With r²SCAN, we obtain for Sr2Ag2SeSF2 in P4mm a max. EO coefficient rij of 0.35 pm/V, a largest EO figure of merit n³r of 2.95 pm/V and a largest n³r divided by the dielectric constant along the field of 0.25 pm/V. With r²SCAN, we obtain for CaY₂SnO₆ in R3, #146 a max. EO coefficient rij of 1.12 pm/V, a largest EO figure of merit n³r of 8.38 pm/V and a largest n³r divided by the dielectric constant along the field of 0.65 pm/V. With r²SCAN, we obtain for NaYP₂O₇ in P2₁, #4 a max. EO coefficient rij of 1.60 pm/V, a largest EO figure of merit n³r of 6.33 pm/V and a largest n³r divided by the dielectric constant along the field of 0.86 pm/V. With r²SCAN, we obtain for La2NTeF in I-4m2 a max. EO coefficient rij of 13.3 pm/V, a largest EO figure of merit n³r of 239 pm/V and a largest n³r divided by the dielectric constant along the field of 6.50 pm/V. With r2SCAN and r2SCAN+rVV10, we obtain for Zn(IO₃)(OH) in Cc, #9 a max. EO coefficient rij of 5.86 pm/V, a largest EO figure of merit n³r of 34.9 pm/V and a largest n³r divided by the dielectric constant along the field of 4.50 pm/V. Calculations on La2Ti2O7 in Cmc21 with r²SCAN yield a max. EO coefficient rij of 21.7 pm/V, a largest EO figure of merit n³r of 261 pm/V and a largest n³r divided by the dielectric constant along the field of 4.85 pm/V.